[r²SCAN] Sr2Au4GaGe3 (#115): E_hull = 1 meV per atom, cohesive energy of the solid = 3.73 eV/atom, total density of states (TDOS) at EF = 0.38 per eV per atom, unrenormalized Sommerfeld coefficient γ0 = 9.0 mJ/(mol K²), crystal density = 9.71 g/cm³, energy of formation including the spin-orbit interaction = -0.568 eV/atom
[r²SCAN+DMFT at 600 K with a fixed double counting, paramagnetic] alpha-MoSi2: calculated paramagnetic-phase band gap from dynamical mean-field theory = 0.0 eV, DMFT mass enhancement = 1.06, Sommerfeld coefficient γ per formula unit from DMFT = 0.5 mJ/(mol K²), DMFT local moment μ_loc (instantaneous) = 1.641 μB, long-time local moment from DMFT = 0.09 μB [experiment: Sommerfeld coefficient = 0.57 mJ/(mol K²) (low-temperature specific heat)]
[PBEsol+DMFT] Zr3TiSb4 (#156): electronic specific-heat coefficient γ = 9.272 mJ/(mol K²)
[r²SCAN] Zr2Ir3Si5 (#72): E_hull = 4 meV per atom, cohesive energy of the solid = 6.51 eV/atom, total density of states (TDOS) at EF = 0.23 per eV per atom, unrenormalized Sommerfeld coefficient γ0 = 5.3 mJ/(mol K²), crystal density = 9.52 g/cm³, energy of formation including the spin-orbit interaction = -0.894 eV/atom
[PBEsol+DMFT] MnCu3Al6 (P3m1): electronic specific-heat coefficient γ = 27.08 mJ/(mol K²)
[r²SCAN] V2O5 (#9): constant-volume heat capacity (Cv, 50 K) = 21.7 J/(mol K), constant-volume heat capacity (Cv, 100 K) = 53.9 J/(mol K), constant-volume heat capacity (Cv, 200 K) = 100.1 J/(mol K), constant-volume heat capacity (Cv, 298 K) = 125.3 J/(mol K), constant-volume heat capacity (Cv, 600 K) = 156.8 J/(mol K), constant-volume heat capacity (Cv, 1000 K) = 167.3 J/(mol K) [experiment: V2O5 (Pmmn): heat capacity = 31 cal/(mol K) (298 K)]
[r²SCAN] Y2Ag2Sn (#127): E_hull = 88 meV per atom, cohesive energy of the solid = 3.92 eV/atom, total density of states (TDOS) at EF = 0.50 per eV per atom, unrenormalized Sommerfeld coefficient γ0 = 5.85 mJ/(mol K²), crystal density = 7.16 g/cm³, energy of formation including the spin-orbit interaction = -0.475 eV/atom
[r²SCAN] GdVB4 (#55): E_hull = 7 meV per atom, cohesive energy of the solid = 6.30 eV/atom, total density of states (TDOS) at EF = 0.21 per eV per atom, unrenormalized Sommerfeld coefficient γ0 = 2.94 mJ/(mol K²), crystal density = 6.85 g/cm³